tetragonal Mg5S4Se [#139] by r2SCAN => unit cell volume 361.9 Å³, number of formula units Z 2
orthorhombic Li2CoN [#71] by r2SCAN => conventional cell volume 92.88 Å³, number of atoms in the cell 8
L21 Pd2ZrIn by LDA => unit cell volume 271.4 Å³, number of atoms in the cell 16
Sc4As3Se [Cmmm] by r2SCAN => conventional cell volume (Z = 2) 327.2 Å³
Ga2TaNbO8 [P2] by HSE06 => unit-cell volume 126.9 Å³, number of formula units Z 1
orthorhombic Lu3ScS3O4 [#38] by r2SCAN => unit-cell volume 339.5 Å³, number of atoms in the cell 22
monoclinic Hf6CoNi3Si6 [#8] by r2SCAN+rVV10 => volume of the conventional unit cell (32 atoms) 477.6 Å³
tetragonal WGe [#129] by TPSS => volume of the conventional unit cell 60.76 Å³, number of atoms in the cell 4, volume per atom 15.19 Å³
orthorhombic YZr3N4 [#65] by PBEsol => unit cell volume (16 atoms) 196.7 Å³
monoclinic InCu2Ga3O6 [#12] by r2SCAN+D3(BJ)-ATM => unit-cell volume 277.1 Å³, number of atoms in the cell 24
tetragonal Mg2Zn3O5 [#119] by PBEsol => volume of the conventional unit cell 237.3 Å³, number of formula units Z 2
monoclinic Ra2Mn(OH)6 [#14] by r2SCAN+U => volume of the unit cell 347.1 Å³, number of formula units Z 2
tetragonal SrAgSCl [#129] by PET-MAD-S 1.6 (machine-learned potential) => unit-cell volume 185.1 Å³, number of formula units Z 2
monoclinic YHSSe [#11] by MACE-MPA-0 (machine-learned potential) => cell volume (Z = 2) 169.0 Å³
orthorhombic VAu2 [#63] by PET-OMat-S (machine-learned potential) (remark: doubtful) => volume of the conventional unit cell 201.0 Å³, number of atoms in the cell 12
tetragonal Ta3Cu2 [#139] by r2SCAN => unit cell volume 155.6 Å³, number of atoms in the cell 10, volume per atom 15.56 Å³
trigonal RbK3Mo2O8 [#164] by r2SCAN => unit-cell volume 278.9 Å³, number of formula units Z 1
Ta3NbN4O4 [Cm] by vdW-DF-C09 => unit-cell volume 323.0 Å³, number of formula units Z 2, volume per atom 13.46 Å³
tetragonal MgHgSe2 [#122] by r2SCAN+rVV10 => unit cell volume (16 atoms) 438.7 Å³
CsK2TeH [P4/mmm] by PET-MAD-S 1.6 (machine-learned potential) => unit cell volume (Z = 1) 171.3 Å³
tetragonal TaZnAl2 [#123] by MACE-MPA-0 (machine-learned potential) => conventional cell volume 62.01 Å³, number of atoms in the cell 4
monoclinic Ba2LaF7 [#14] by r2SCAN => unit cell volume (40 atoms) 658.4 Å³
Ni4GeSi3 [Pm] by PBE => conventional cell volume 100.9 Å³, number of atoms in the cell 8, volume per atom 12.61 Å³
monoclinic Hf2SnO6 [#14] by r2SCAN+rVV10 => unit cell volume (Z = 2) 217.6 Å³